Calculated properties

NaSnN (space group No. 186) by r²SCAN and r²SCAN+rVV10 → maximum Pockels coefficient r_max 0.79 pm/V, (n³r)_max 13.8 pm/V, largest n³r divided by the dielectric constant along the field 1.00 pm/V
RbGe3TaO9 (space group P-6c2) by r²SCAN → maximum Pockels coefficient r_max 0.60 pm/V, (n³r)_max 3.03 pm/V, largest n³r divided by the dielectric constant along the field 0.38 pm/V
BaSi6N8 (space group No. 44) by r²SCAN → maximum Pockels coefficient r_max 0.81 pm/V, (n³r)_max 7.87 pm/V, largest n³r divided by the dielectric constant along the field 0.71 pm/V
AgAlSeS (space group No. 24) by r²SCAN → maximum Pockels coefficient r_max 2.14 pm/V, (n³r)_max 29.1 pm/V, largest n³r divided by the dielectric constant along the field 3.58 pm/V
Sr2CaWN4 (space group No. 31) by r²SCAN → maximum Pockels coefficient r_max 3.64 pm/V, (n³r)_max 37.0 pm/V, largest n³r divided by the dielectric constant along the field 3.24 pm/V
ordered Hf0.5Ti0.5O2 (space group No. 1) by r²SCAN → maximum Pockels coefficient r_max 4.20 pm/V, (n³r)_max 47.1 pm/V, largest n³r divided by the dielectric constant along the field 1.97 pm/V